r2SCAN+rVV10 predicts that GaMoTe2 (P-1) has an atomic volume of 33.4 A^3/atom.
DFT (r2SCAN) predicts that NiAuSn<sub>6</sub> (R-3, rhombohedral) has a real part of the dielectric function at 633 nm of -31 and a dielectric loss factor ε″ at 633 nm wavelength of 25.
LDA+SOC predicts that HfFeBC (P4/nmm) (remark: not the ground state) has a density of electronic states g(E) within roughly 0.2 eV on either side of the Fermi level of 0.412 states/eV per atom, a largest local magnetic moment (spin contribution) of 1.252 μ_B and a largest single-atom μ<sub>orb</sub> (magnitude) of 0.045 μ_B.
Experimentally, Ni2TiAl (Fm-3m) has a = 5.85 Å (L2_1 (Heusler)). OFR2 gives Ni2TiAl (Fm-3m) a unit cell dimension a of 5.832 Å.
DFT (r2SCAN) predicts that GaAlTeO6 (P42nm) (remark: signs depend on the cell's orientation) has a Pockels tensor component r<sub>33</sub> of 0.21 pm/V, a Pockels tensor component r<sub>13</sub> of -0.20 pm/V and a Pockels tensor component r<sub>51</sub> of -0.16 pm/V.
DFT (r2SCAN) gives Mn<sub>2</sub>FeSi (I4/mmm, tetragonal) a mean Mn Bader volume of 11.5 Å3, a mean Fe Bader volume of 11.4 Å3 and a mean Si Bader volume of 14.2 Å3.
r2SCAN+U predicts that Sr<sub>2</sub>NpMoO<sub>6</sub> (P2<sub>1</sub>/c, monoclinic) has a net magnetization of 0.50 μB/atom.
PET-MAD-S 1.6 (machine-learned potential) predicts that NaAuSe (P6<sub>3</sub>/mmc, hexagonal) has a bulk modulus K of 41 GPa.
DFT (r2SCAN) predicts that Hf<sub>4</sub>SnC<sub>2</sub>Te (P-6m2, hexagonal) has a mean net atomic charge of Hf from Bader analysis of 1.69 e, a mean net atomic charge of Sn from Bader analysis of -1.01 e, a mean net atomic charge of C from Bader analysis of -2.29 e and a mean net atomic charge of Te from Bader analysis of -1.16 e.
DFT-PBEsol gives B2NP (I-42d) a lowest zone-center optical phonon frequency (negative if imaginary) of 391.2 cm⁻¹, an ε<sub>∞</sub> (isotropic average) of 7.864, a direction-averaged lattice contribution to the thermal conductivity at 300 K of 218.9 W m-1 K-1, a phonon thermal conductivity κ<sub>ph</sub> in the plane normal to c at 300 K of 227.6 W m-1 K-1, a c-axis κ<sub>lat</sub> at 300 K of 201.5 W m-1 K-1 and a κ<sub>l</sub>,avg (300 K, no isotope scattering) of 235.5 W m-1 K-1.
DFT (r2SCAN) predicts that the Ge<sub>Al</sub> defect in α-Al<sub>2</sub>O<sub>3</sub> has a trap level E<sub>t</sub> − E<sub>v</sub> (+1/-1) of 4.81 eV.
DFT (r2SCAN) predicts that NaCuCdSe2 (P2/c) has an E<sub>hull</sub> of 62 meV atom⁻¹, an energy of cohesion of 2.93 eV/atom and a density of 4.94 g cm⁻³.
DFT (r2SCAN) gives the Be<sub>Al</sub> defect in C11b Cr<sub>2</sub>Al (I4/mmm, tetragonal) (substitution level 1/9) a density of electronic states g(E) within roughly 0.4 eV on either side of the Fermi level of 0.720 states/eV per atom.
hybrid DFT (HSE06) gives C<sub>8</sub>H<sub>8</sub>N<sub>4</sub>O<sub>2</sub>S (Cc, monoclinic) a theoretical band gap E<sub>g</sub> of 4.75 eV.
r2SCAN+rVV10 gives BiSe2 (C2/m) a mean on-site interatomic force constant (IFC) for Bi of 88 N/m and a mean on-site interatomic force constant (IFC) for Se of 94 N/m.
DFT (r2SCAN) gives CaPd2GaSi (P4/nmm) a 11 component of the elastic stiffness tensor in Voigt notation of 139 GPa, a 12 component of the elastic stiffness tensor in Voigt notation of 72.2 GPa, a 13 component of the elastic stiffness tensor in Voigt notation of 98.3 GPa, a 33 component of the elastic stiffness tensor in Voigt notation of 144 GPa, a 44 component of the elastic stiffness tensor in Voigt notation of 38.7 GPa and a 66 component of the elastic stiffness tensor in Voigt notation of 26.6 GPa.
r2SCAN+SOC gives Rb<sub>2</sub>KWO<sub>3</sub>F<sub>3</sub> (Fmm2, orthorhombic) a spin-orbit-induced spin splitting in the valence band of 0.00 meV, a CB spin splitting of 7 meV and a k-linear conduction-band spin-splitting coefficient of 0.07 eV Å.
SevenNet-0 (machine-learned potential) predicts that YZn<sub>2</sub>Al<sub>2</sub> (I4/mmm, tetragonal) has a lowest zone-center optical phonon frequency (negative if imaginary) of 83.67 cm⁻¹.
r2SCAN+rVV10 gives R-3 NaBiO<sub>3</sub> (0001)/P-3m1 MgI<sub>2</sub> (0001) a work of separation W<sub>sep</sub> of 0.203 J/m^2, a minimum distance across the interface d<sub>min</sub> of 3.05 Å and an interface dipole of -0.301 eV.
r2SCAN+U predicts that Mg<sub>4</sub>VO<sub>5</sub> (I4/mmm, tetragonal) has an E<sub>f</sub> of -2.85 eV/atom.
DFT (r2SCAN) predicts that CrPd<sub>6</sub>Pt<sub>2</sub> (P-1, triclinic) has a N(E<sub>F</sub>) including spin-orbit coupling of 1.35 per eV per atom.
DFT (r2SCAN) predicts that La2Pt4Zn3Sn (P-4m2) has an unscreened free-electron (Drude) plasma energy of 3.60 eV, an unscreened plasma energy (minimum over polarisation directions) of 2.47 eV, an energy of the lowest-lying plasmon of 12.09 eV, a plasmonic figure of merit −ε′/ε″ at 633 nm of 0.29, an α<sub>s</sub> (opaque sample) of 38 % and a light transmittance τ<sub>v</sub> of a 10 nm layer of 33 %.
r2SCAN+rVV10 gives a-As<sub>7</sub>Se<sub>24</sub>S<sub>69</sub> (at.%) (remark: a learned potential made the glass) a density of 2.72 g cm⁻³.
Boltzmann equation in the hybrid HSE06 gives Al<sub>2</sub>Se<sub>3</sub> (Cc, monoclinic) a coherence (tunnelling) conductivity normalised to total κ<sub>L</sub> at 300 K (HSE06 + BTE) of 1.90 %, a ratio of κ<sub>L</sub> along the most conductive direction to that along the least conductive at 300 K (Boltzmann transport, HSE06) of 1.69, a lattice contribution to the thermal conductivity at 300 K, minimized over direction (Boltzmann equation, HSE06 hybrid functional) of 3.73 W m-1 K-1, a mean relative phonon linewidth at 300 K (BTE, HSE06) of 1.05 % and an average lattice thermal conductivity at 300 K (HSE06) of 4.7 W m-1 K-1.